Simulation summary

## LiBaVS4 (P4/nbm)
DFT (PBE) results
total magnetic moment: 0.00 μB per formula unit

## AgCuRh2O4 (R-3m, #166)
r2SCAN+U results
total magnetic moment: 0.00 μB per formula unit